First-principles data

* Sr3C3I2 (space group Cmcm, No. 63): r2SCAN+rVV10 formation energy -0.83 eV per atom
* Rb2TeCl4Br2 (space group I4/mmm, No. 139): r2SCAN formation energy -1.42 eV per atom
* NbSi4C5 (space group R3m, No. 160): MACE-MPA-0 (machine-learned potential) formation energy -0.13 eV per atom
* CaSrSi (space group Pnma, No. 62): r2SCAN formation energy -0.55 eV per atom
* WCu2Te4 (space group I-42m, No. 121): r2SCAN+rVV10 formation energy -0.06 eV per atom
* Cu3PO4 (cuprous phosphate) (space group P-43m, No. 215): r2SCAN formation energy -1.18 eV per atom
* Ti2MgON2 (space group P4/nmm, No. 129): r2SCAN formation energy -2.24 eV per atom
* double perovskite IrCoLa2O6: r2SCAN formation energy -2.41 eV per atom
* NiMoO4 (space group Cmcm): r2SCAN+U formation energy -1.73 eV per atom; vs expt.: NiMoO4 (C2/m): formation enthalpy = -251.3 kcal/mol, or -1.816 eV/atom (298 K)
* Tl3SeO4F (space group I4/mcm): r2SCAN formation energy -1.14 eV per atom
* Pt3Pd12Fe (space group P4/mmm, No. 123): r2SCAN formation energy -0.06 eV per atom
* Ca2MgPd5Ga2 (space group P4/mbm): r2SCAN formation energy -0.72 eV per atom
* LiNbO3-type magnesium titanium trioxide (space group R3c, No. 161): r2SCAN+D3(BJ) formation energy -3.26 eV per atom; vs expt.: MgTiO3 (geikielite, rhombohedral, R-3): formation enthalpy = -1573 kJ/mol, or -3.2601 eV/atom (298 K)
* B2 HgPr: r2SCAN formation energy -0.56 eV per atom
* Zn3BeS4 (space group P-43m, No. 215): N12 (remark: doubtful: it includes the strain energy of another functional's geometry) formation energy -0.79 eV per atom
* Ga16Mg7CaTe16Se16 (space group C2, No. 5): HSEsol formation energy -0.76 eV per atom